formula, symmetry, functional, result
CuCrSe2, R-3m, PET-OMat-S (machine-learned potential), "unit cell volume (hexagonal axes, Z = 3) 213.2 Å³"
Mg2GeO4, Fd-3m, GGA-PBEsol, unit cell volume (56 atoms) 563.7 Å³
orthorhombic B2NP, No. 38, rev-vdW-DF2, volume of the conventional unit cell 97.89 Å³; number of atoms in the cell 8
rhombohedral AgMo, No. 166, EAM (force field), cell volume (hexagonal axes) 104.4 Å³; number of atoms in the cell 6
cubic AlLuMgY, No. 216, MS1, unit cell volume (Z = 4) 381.6 Å³; volume per atom 23.85 Å³
orthorhombic AgBi2In2Pd, No. 22, MS0, unit cell volume (Z = 4) 549.2 Å³
cubic Se4TaTl3, No. 217, HSEsol, unit-cell volume 482.2 Å³; number of atoms in the cell 16; volume per atom 30.14 Å³
trigonal C5Si4Zr, No. 156, GGA-PBEsol, volume of the unit cell 114.2 Å³; number of atoms in the cell 10
hexagonal BrFr6IO2, No. 187, MS-PBEl, unit cell volume (10 atoms) 462.1 Å³; volume per atom 46.21 Å³
triclinic FeO6Sr2W, No. 1, r²SCAN+U, volume of the conventional unit cell (20 atoms) 253.4 Å³; volume per atom 12.67 Å³
tetragonal ordered GeS0.5Te0.5, No. 123, GGA-PBE, unit cell volume (4 atoms) 95.89 Å³; volume per atom 23.97 Å³
Li2BaSrP2, Imm2, optB88-vdW, unit cell volume 579.2 Å³; number of atoms in the cell 24